DFT results

Calculations on Rb6H5Cl (C2/m, monoclinic) with r2SCAN+rVV10 shifted to the HSE06 gap yield a direct optical absorption onset E_onset at 1 μm⁻¹ of 4.41 eV, a computed onset–gap separation (E_onset − E_gap) of 0.01 eV, a direct optical absorption onset E_onset at 10 μm⁻¹ of 4.53 eV, a 589 nm absorption coefficient due to k-conserving transitions of 0.00 per μm and a theoretical maximum power conversion efficiency of a 0.5 μm thick solar cell from direct absorption of 0.0 %.
Calculations on NH4LaCl4 (I41/a) with r2SCAN shifted to the HSE06 gap yield a direct optical absorption onset E_onset at 1 μm⁻¹ of 5.83 eV, a computed onset–gap separation (E_onset − E_gap) of 0.16 eV, a direct optical absorption onset E_onset at 10 μm⁻¹ of 6.00 eV, a 589 nm absorption coefficient due to k-conserving transitions of 0.00 per μm and a theoretical maximum power conversion efficiency of a 0.5 μm thick solar cell from direct absorption of 0.0 %.